Simulation summary

With r2SCAN+U, we obtain for Ba₄CoNbO₈ in Cmmm a ΔE_f of -2.84 eV/atom.
Calculations on NdHoGeCl₂ in P3m1 with r2SCAN+rVV10 yield a ΔE_f of -1.94 eV/atom.
With r²SCAN, we obtain for Y₃Co₂Ge₃ in Cmcm a ΔE_f of -0.73 eV/atom.
Calculations on Zr₃PO in R3̄ (R3̄ atomic arrangement with 62% mixed pairs) with SevenNet-l3i5 (machine-learned potential) yield a ΔE_f of -1.47 eV/atom.